Calculated properties

According to HSE06, the H interstitial in Hg₄BeSe₅ in I4̄ has a transition level above valence band (+1/0) of 0.62 eV and a transition level below conduction band (+1/0) of 0.00 eV.
According to r²SCAN, LiAc₂TcO₆ in P2₁/c has a net magnetic moment of 0.0 μB per atom.
According to r²SCAN, double perovskite Sr₂HoNbO₆ has a rms displacement along one axis at 0 K (Sr) of 0.042 Å, a rms displacement along one axis at 0 K (Ho) of 0.029 Å, a rms displacement along one axis at 0 K (Nb) of 0.031 Å and a rms displacement along one axis at 0 K (O) of 0.060 Å.
At the r²SCAN level, Hf₂PbC MAX phase shows a volume of 18 Å³ per atom.
At the PET-MAD-S 1.6 (machine-learned potential) level, half-Heusler NbRhSn (+1.5% uniaxial strain along [111], other dimensions held) shows an energy relative to the unstrained cell of 3.127 meV/atom and a uniaxial stress, positive in tension of 3.339 GPa.
According to r2SCAN+rVV10, CsCe₂Te₆ in Amm2 has a field gradient Vzz (Cs) of -5.87 ×10²¹ V/m², a field gradient's asymmetry (Cs) of 0.06, a quadrupole coupling size (Cs) of 0.487 MHz and a highest NQR line (Cs) of 0.104 MHz.
According to DD-RSH-CAM, Pt on Zr's site in ZrO2 in Pca21 has a transition level above valence band (+2/+1) of 1.02 eV, a transition level below conduction band (+2/+1) of 5.42 eV, a transition level above valence band (+1/0) of 1.81 eV, a transition level below conduction band (+1/0) of 4.63 eV, a transition level above valence band (0/-1) of 3.31 eV and a transition level below conduction band (0/-1) of 3.13 eV.
At the r2SCAN with spin–orbit coupling level, InSnSbSe in R3m (remark: The undoped crystal's own electrons and holes change the coefficient by 10 μV/K or more up to 10²⁰ per cm³ at 300 K, up to 10²⁰ at 600 K and up to 10²¹ at 900 K, and the second set's often at heavier doping and lower temperature too. Those values hang on the overlap, and on giving electrons and holes the same relaxation time. r2SCAN can close a real gap. HSE06 gives these bands no gap) shows a undoped conductivity over relaxation time (a, 300 K) of 27 ×10¹⁸ per Ω m s, a undoped conductivity over relaxation time (a, 600 K) of 29 ×10¹⁸ per Ω m s, a undoped conductivity over relaxation time (a, 900 K) of 33 ×10¹⁸ per Ω m s, a undoped conductivity over relaxation time (c, 300 K) of 3.9 ×10¹⁸ per Ω m s, a undoped conductivity over relaxation time (c, 600 K) of 4.0 ×10¹⁸ per Ω m s and a undoped conductivity over relaxation time (c, 900 K) of 4.1 ×10¹⁸ per Ω m s.
According to r²SCAN, Y₄CN in Imma (remark: metallic, and in good metals electrons carry most of the heat) has an electronic thermal conductivity by Wiedemann Franz at 300 K of 14 W/(m K), a bulk over shear modulus of 1.72, a longitudinal sound speed of 5.39 km/s, a transverse sound speed of 3.08 km/s, a mean sound speed of 3.43 km/s, a Debye temperature of 365 K and a minimum lattice thermal conductivity of 0.82 W/(m K).
According to r²SCAN, ilmenite CdTiO₃ has an elastic constant (C11) of 302 GPa, an elastic constant (C12) of 158 GPa, an elastic constant (C13) of 109 GPa, an elastic constant (C33) of 222 GPa, an elastic constant (C44) of 42.5 GPa and an elastic constant (C14) of 10.6 GPa.
According to LDA, beta-InSe in P63/mmc (-0.5% uniaxial strain along [11-20]) has an energy relative to the unstrained cell of 0.136 meV/atom and a uniaxial stress, positive in tension of -0.307 GPa.
At the r2SCAN with spin–orbit coupling level, Fe3Rh3Pt2 in Pmmm shows a magnetic anisotropy constant of 2.06 MJ/m³, a magnetic anisotropy energy of 0.47 meV per magnetic atom, a magnetic hardness parameter of 4.78, a bound on the energy product of 23 kJ/m³ and a spin magnetisation of 0.34 T.